DFT results

DFT (r2SCAN) run on tetragonal CaCrO4 [I41/a, No. 88], at 300 K finished: wavenumber below which vibrational modes carry 50% of the heat current = 93 1/cm, wavenumber below which vibrational modes carry 90% of the heat current = 235 1/cm